Computed values

PBE+D3 run on Ag₂WO₄ in Pnn2 finished: V/N = 14 Å³/atom
r²SCAN+rVV10 run on Sn4Sb2P in R-3m finished: DOS(E_F) = 0.30 per eV per atom
r²SCAN shifted to the HSE06 gap run on Y(HSO4)3·H2O in P-1 finished: static index of refraction (electronic only) = 1.57, optical dielectric constant = 2.46, n at 589 nm = 1.58, birefringence in the long-wavelength limit = 0.041, optical anisotropy Δn (589 nm) = 0.042, Abbe no. = 80
HSE06 run on RbAlSiO4 in Pna21, F on O's site, site 4a at 0.01 0.41 0.52 finished: ε(+/-) − E_v = 5.17 eV, E_c − ε(+/-) = 1.08 eV
PBEsol run on Ir2NiCuAl4 in Amm2 finished: Debye temperature (elastic) = 414.2 K
r²SCAN+rVV10 run on C₁₃H₁₁NNiO₆ in P-1 finished: ΔE_f = -0.4 eV/atom
HSE06 + SOC run on Cd₂GeP₄ in Pnma, mobile electrons finished: thermopower S with 1e+18 carriers/cm³ at 900 K = -645 uV/K, thermopower S with 1e+19 carriers/cm³ at 900 K = -449 uV/K, thermopower S with 1e+20 carriers/cm³ at 900 K = -254 uV/K, thermopower S with 1e+21 carriers/cm³ at 900 K = -83 uV/K
r²SCAN run on Y₆Pt₂N in P2₁/c finished: ΔE_f = -1.1 eV/atom
r²SCAN run on Ga₃VO₇ in C2 finished: modulus of rigidity (G) = 77 GPa, modulus of elasticity in tension = 196 GPa
BEEF-vdW run on Ir3Rh3Al8 in Pm finished: V/N = 15 Å³/atom
r²SCAN with HSE06 band edges run on Ag₂HgGeS₄ in I-42m, Ag(Hg) finished: ε(0/-) − E_v = 0.05 eV, E_c − ε(0/-) = 1.18 eV
r²SCAN with HSE06 band edges run on post-titanite CaGe₂O₅, N(O), Wyckoff position 4h (0.16, 0.07, 0.5) (remark: further charges may be stable) finished: ZPL for capture of a valence-band hole (initial charge state -1) = 2.62 eV, Franck–Condon shift for hole capture at charge -1 = 1.27 eV, ⟨ħω⟩ (h⁺ capture, initial q = -1) = 54 meV, lower limit of the Huang-Rhys parameter for hole capture at q = -1 = 23.4, classical barrier height E_b for nonradiative h⁺ capture at q = -1 = 0.36 eV, free-to-bound emission peak (radiative hole capture, initial q = -1) = 1.35 eV
r²SCAN run on Co₅SiB₂(102) in I4/mcm finished: workfunction = 4.9 eV
r²SCAN run on Cu₂InGaS₄ in I-4 finished: highest linear electro-optical (Pockels) coefficient = 2.46 pm/V, largest EO figure of merit n³r = 54.4 pm/V, maximum n³r/ε with ε along the applied field = 5.19 pm/V
SevenNet-0+D3(BJ) (machine-learned potential) run on BeHg₂SeTe₂ in Imm2 (remark: doubtful: it relaxed to a cell whose proportions differ from the given one's by over 8%) finished: V/N = 28 Å³/atom
r²SCAN+rVV10 run on TmTe3 in Cmcm finished: ΔE_f = -1.0 eV/atom
r²SCAN run on La₂ZrIr₃Ge₄ in P-4m2 finished: average Bader volume of La = 21.0 Å^3, average Bader volume of Zr = 15.1 Å^3, average Bader volume of Ir = 24.0 Å^3, average Bader volume of Ge = 17.4 Å^3
WC run on SrCuSeF in P4/nmm, +2% uniaxial strain along [110] finished: frequency of the lowest Γ-point optical mode (negative values denote imaginary frequencies) = 40.93 cm^-1
r²SCAN run on Ac₂CuSbS₅ in Cmc2₁ finished: E_above_hull = 22 meV per atom, atomization energy per atom = 4.67 eV/atom, mass per unit volume = 6.21 g/cc, formation energy per atom including spin-orbit coupling = -1.524 eV/atom
r²SCAN+rVV10 run on CsRbHf4Zr4N10 in P2/m finished: net magnetization = 0.0 Bohr magnetons per atom
r²SCAN run on GaCr₅Se₈ in F-43m, T = 600 K finished: median phonon MFP for thermal transport = 45 nm, median heat-carrier speed = 2.3 km/s, median lifetime of the phonons responsible for heat conduction = 16 ps
M06-SX run on B20 FeSi, ε_[110] = -1.5%, uniaxial (remark: doubtful: the k-points may have missed a band edge, or a crossing of bands) finished: calculated band gap = 2.1 eV [experiment: unstrained FeSi (cubic, P213): band gap 0.06 eV (approximate, below 100 K; gap closes at higher temperature)]
r²SCAN run on Zr₂Pd₂Sn in P4/mbm, 119Sn Mössbauer effect finished: δ_IS (Sn, rel. to CaSnO₃ or SnO₂) = 1.61 mm/s, quadrupole splitting ΔE_Q of Sn = -0.72 mm/s, electric field gradient V_zz at Sn = 8.67 ×10²¹ V/m², quadrupole asymmetry parameter for tin = 0.00
r²SCAN run on Zr₂Co₂Ag in Immm (remark: doubtful: the cells may be in different spin or electronic states, so their differences needn't come from the stated change) finished: density of states within about 0.2 eV of the Fermi energy = 0.560 states/eV per atom